[GGA-PBEsol] Sn₄Pb₂S₃Se₃ (No. 10): volume of the conventional unit cell = 308.8 Å³, number of atoms in the cell = 12
[GGA-PBEsol] trizinc diantimonide (No. 167): volume of the unit cell (hexagonal axes) = 641.9 Å³, number of formula units Z = 6
[r2SCAN+rVV10] ScSiS₃ (No. 148): unit cell volume (hexagonal axes, 30 atoms) = 635.7 Å³, volume per atom = 21.19 Å³
[HSE] MnNaF₄ (No. 14): unit cell volume = 157.7 Å³, number of formula units Z = 2
[PET-MAD-S 1.6+D3(BJ) (machine-learned potential)] Zn₃MgS₃Te (No. 156): unit cell volume = 354.5 Å³, number of atoms in the cell = 16, volume per atom = 22.16 Å³
[r²SCAN] Ni₂Se (No. 129): cell volume V = 77.64 Å³, number of formula units Z = 2, volume per atom = 12.94 Å³
[r2SCAN+SOC] caesium cadmium chloride (No. 194): unit cell volume (10 atoms) = 307.0 Å³, volume per atom = 30.70 Å³
[r2SCAN+rVV10] Cd₂CsSb₂ (No. 139): unit cell volume = 337.6 Å³, number of atoms in the cell = 10
[r²SCAN] Ga3NP2 (Imm2): unit cell volume = 202.6 Å³, number of atoms in the cell = 12
[PET-OMAD-S (machine-learned potential)] hcp rhodium metal (No. 194): volume of the unit cell = 26.95 Å³, number of atoms in the cell = 2, volume per atom = 13.48 Å³
[PET-OMAD-S (machine-learned potential)] Li₃NaB₄C₄ (No. 187): unit cell volume = 97.62 Å³, number of formula units Z = 1
[r²SCAN] AlNb (No. 141): unit-cell volume = 270.5 Å³, number of atoms in the cell = 16
[GGA-PBEsol] CdSiN₂ (No. 166): volume of the unit cell (hexagonal axes) = 180.2 Å³, number of atoms in the cell = 12
[r²SCAN] Ni₆FeCo₂ (No. 12): cell volume (Z = 2) = 192.8 Å³
[PET-OMat-S (machine-learned potential)] SrKCO₃F (No. 187): unit-cell volume (7 atoms) = 116.9 Å³, volume per atom = 16.70 Å³
[GFN1-xTB (tight binding)] Ge₃SnC₄ (No. 187): volume of the unit cell = 143.2 Å³, number of atoms in the cell = 8